Simulation summary

According to r²SCAN, Sc3AsTe3 in P21/m has a unit cell volume of 379.5 Å³ and a number of atoms in the cell of 14. At the SevenNet-0 (machine-learned potential) level, TiVGe2Si2 in C2 shows a unit cell volume (Z = 2) of 173.4 Å³. According to r²SCAN, hexagonal LiNbO2 in No. 187 has a conventional cell volume (16 atoms) of 153.1 Å³ and a volume per atom of 9.570 Å³. According to r²SCAN, monoclinic ordered Hf0.5Zr0.5N in No. 5 has a volume of the unit cell of 282.8 Å³, a number of atoms in the cell of 24 and a volume per atom of 11.78 Å³. According to r²SCAN, tetragonal Sc3BC3 in No. 123 has a volume of the unit cell of 86.27 Å³ and a number of atoms in the cell of 7. According to r2SCAN+rVV10, TeS in P3121 has a cell volume V of 171.7 Å³, a number of formula units Z of 3 and a volume per atom of 28.61 Å³. At the GGA-PBEsol level, Li in I4/mmm shows a unit cell volume (2 atoms) of 40.35 Å³. According to r2SCAN+D3(BJ), Ti4AsPS4 in P2/m has a unit cell volume of 179.4 Å³ and a number of atoms in the cell of 10. According to r²SCAN, Pt5SnSi in P4/mmm has a volume of the conventional unit cell of 111.4 Å³ and a number of formula units Z of 1. At the r²SCAN level, rhombohedral PdTiF6 in No. 148 shows a unit cell volume (hexagonal axes) of 324.5 Å³ and a number of atoms in the cell of 24. According to r²SCAN, orthorhombic PtNiSi2 in No. 26 has a unit cell volume (8 atoms) of 107.7 Å³. At the r2SCAN+rVV10 level, KClF4 in I4/mcm shows a cell volume (24 atoms) of 387.4 Å³ and a volume per atom of 16.14 Å³. According to r²SCAN, GdY3Ir6Ga2 in R3m has a unit cell volume (hexagonal axes, Z = 3) of 643.9 Å³ and a volume per atom of 17.89 Å³. At the GGA-PBE level, tetragonal ordered AlP0.4As0.4Sb0.2 in No. 119 shows a unit-cell volume of 473.4 Å³, a number of atoms in the cell of 20 and a volume per atom of 23.67 Å³. At the r²SCAN level, orthorhombic MgTeO3 in No. 62 shows a unit cell volume (20 atoms) of 242.6 Å³. According to r2SCAN+rVV10, rhombohedral CaBe4SiAs2 in No. 166 has a volume of the conventional unit cell (hexagonal axes) of 371.8 Å³, a number of atoms in the cell of 24 and a volume per atom of 15.49 Å³.